formula, symmetry, functional, cell volume V (36 atoms) [Å³]
Ti3Nb2Ge4, Pnma, DFT (r2SCAN), 576.7